Computed values

VCo6Ga (space group P4/mmm); r2SCAN with spin–orbit coupling; μ_orb of V (spins ∥ c): -0.019 μ_B; orbital moment μ_L of V for spins parallel to the a axis: -0.016 μ_B
TiV2Co (space group Immm); r2SCAN with spin–orbit coupling; orbital moment μ_L of V for spins parallel to the a axis: -0.003 μ_B; μ_orb of V (spins ∥ c): -0.001 μ_B
AgNiTiS3 (space group P21/m); r2SCAN with spin–orbit coupling; Ag orbital moment for magnetization along the b axis: 0.003 μ_B; Ni orbital moment for magnetization along the b axis: 0.049 μ_B; Ti orbital moment for magnetization along the b axis: -0.005 μ_B
CuCrO2 (cuprous chromite) (space group C2/m); r2SCAN with spin–orbit coupling; Cr orbital moment for magnetization along the b axis: -0.023 μ_B